First-principles data

| crystal | space group | theory | formation energy [eV/atom] |
|---|---|---|---|
| ordered In₀.₅Ga₀.₅Se | R3m, no. 160 | PBEsol+D3(BJ) | -0.48 |